Simulation summary

Crystal	Space group	Theory	Remark	Result
Bi2ZnPdO6	R3	r²SCAN	signs depend on the cell's orientation	piezoelectric polarisation per unit strain, e$_{11}$ -0.42 C/m2; piezoelectric polarisation per unit strain, e$_{14}$ -0.06 C/m2; piezoelectric polarisation per unit strain, e$_{15}$ 2.01 C/m2; piezoelectric polarisation per unit strain, e$_{22}$ 1.44 C/m2; piezoelectric polarisation per unit strain, e$_{31}$ 1.82 C/m2; piezoelectric polarisation per unit strain, e$_{33}$ 2.59 C/m2
GaPSe$_{2}$S$_{2}$	No. 1	r²SCAN+rVV10 and r²SCAN	signs depend on the cell's orientation	piezoelectric polarisation per unit strain, e$_{31}$ -0.08 C/m2; piezoelectric polarisation per unit strain, e$_{32}$ 0.10 C/m2; piezoelectric polarisation per unit strain, e$_{33}$ 0.00 C/m2; piezoelectric polarisation per unit strain, e$_{34}$ 0.01 C/m2; piezoelectric polarisation per unit strain, e$_{35}$ -0.06 C/m2; piezoelectric polarisation per unit strain, e$_{36}$ 0.11 C/m2
indium(III) nitrate	No. 9	r²SCAN	signs depend on the cell's orientation	piezoelectric polarisation per unit strain, e$_{31}$ 0.31 C/m2; piezoelectric polarisation per unit strain, e$_{32}$ 0.12 C/m2; piezoelectric polarisation per unit strain, e$_{33}$ 0.17 C/m2; piezoelectric polarisation per unit strain, e$_{35}$ 0.11 C/m2
chalcopyrite GaAlAs$_{2}$	-	r²SCAN	signs depend on the cell's orientation	piezoelectric polarisation per unit strain, e$_{14}$ -0.15 C/m2; piezoelectric polarisation per unit strain, e$_{36}$ -0.15 C/m2
Rb2Te2	P-62m	r²SCAN+rVV10 and r²SCAN	signs depend on the cell's orientation	piezoelectric polarisation per unit strain, e$_{11}$ -0.02 C/m2
ScGeSbO6	P42nm	r²SCAN	signs depend on the cell's orientation	piezoelectric polarisation per unit strain, e$_{15}$ 0.13 C/m2; piezoelectric polarisation per unit strain, e$_{31}$ 0.05 C/m2; piezoelectric polarisation per unit strain, e$_{33}$ -0.01 C/m2
beta-NaFeO2-type lithium gallium sulfide	-	r²SCAN	signs depend on the cell's orientation	piezoelectric polarisation per unit strain, e$_{15}$ -0.14 C/m2; piezoelectric polarisation per unit strain, e$_{24}$ -0.09 C/m2; piezoelectric polarisation per unit strain, e$_{31}$ -0.12 C/m2; piezoelectric polarisation per unit strain, e$_{32}$ -0.17 C/m2; piezoelectric polarisation per unit strain, e$_{33}$ 0.24 C/m2
Cu6SnWS8	F-43m	r²SCAN	signs depend on the cell's orientation	piezoelectric polarisation per unit strain, e$_{14}$ 0.04 C/m2
MgAl$_{2}$SnO$_{6}$ (magnesium aluminum tin oxide)	No. 146	r²SCAN	signs depend on the cell's orientation	piezoelectric polarisation per unit strain, e$_{11}$ -0.13 C/m2; piezoelectric polarisation per unit strain, e$_{14}$ 0.07 C/m2; piezoelectric polarisation per unit strain, e$_{15}$ 0.42 C/m2; piezoelectric polarisation per unit strain, e$_{22}$ 0.10 C/m2; piezoelectric polarisation per unit strain, e$_{31}$ 0.37 C/m2; piezoelectric polarisation per unit strain, e$_{33}$ 1.44 C/m2
copper(I) tetracyanoborate	No. 215	r²SCAN	signs depend on the cell's orientation	piezoelectric polarisation per unit strain, e$_{14}$ -0.11 C/m2
MgHfV$_{2}$O$_{6}$ (magnesium hafnium vanadium oxide)	No. 1	r²SCAN+U and HSE06	signs depend on the cell's orientation	piezoelectric polarisation per unit strain, e$_{31}$ 0.03 C/m2; piezoelectric polarisation per unit strain, e$_{32}$ 0.03 C/m2; piezoelectric polarisation per unit strain, e$_{33}$ -0.66 C/m2; piezoelectric polarisation per unit strain, e$_{34}$ -0.02 C/m2; piezoelectric polarisation per unit strain, e$_{35}$ 0.02 C/m2; piezoelectric polarisation per unit strain, e$_{36}$ 0.07 C/m2
KH2PO3S	Cm	r²SCAN	signs depend on the cell's orientation	piezoelectric polarisation per unit strain, e$_{31}$ 0.07 C/m2; piezoelectric polarisation per unit strain, e$_{32}$ 0.15 C/m2; piezoelectric polarisation per unit strain, e$_{33}$ 0.18 C/m2; piezoelectric polarisation per unit strain, e$_{35}$ -0.01 C/m2
CuFe$_{5}$O$_{8}$ (copper iron oxide)	No. 216	PBEsol+U	signs depend on the cell's orientation	piezoelectric polarisation per unit strain, e$_{14}$ -0.14 C/m2
BaZrGe3O9	P-6c2	r²SCAN	signs depend on the cell's orientation	piezoelectric polarisation per unit strain, e$_{22}$ 0.05 C/m2
Ba$_{3}$SrSi$_{8}$O$_{8}$N$_{8}$	No. 1	r²SCAN	signs depend on the cell's orientation	piezoelectric polarisation per unit strain, e$_{31}$ -0.02 C/m2; piezoelectric polarisation per unit strain, e$_{32}$ 0.13 C/m2; piezoelectric polarisation per unit strain, e$_{33}$ -0.04 C/m2; piezoelectric polarisation per unit strain, e$_{34}$ 0.05 C/m2; piezoelectric polarisation per unit strain, e$_{35}$ -0.04 C/m2; piezoelectric polarisation per unit strain, e$_{36}$ 0.00 C/m2
SrCaMgAsP	No. 36	r²SCAN+rVV10 and r²SCAN	signs depend on the cell's orientation	piezoelectric polarisation per unit strain, e$_{15}$ 0.03 C/m2; piezoelectric polarisation per unit strain, e$_{24}$ 0.23 C/m2; piezoelectric polarisation per unit strain, e$_{31}$ -0.14 C/m2; piezoelectric polarisation per unit strain, e$_{32}$ 0.53 C/m2; piezoelectric polarisation per unit strain, e$_{33}$ -0.62 C/m2